Calculated properties

Task: estimate the optB88-vdW result for CuInSn6 intermetallic in R-3.
Answer: cell volume V (hexagonal axes) 642.4 Å³ and number of formula units Z 3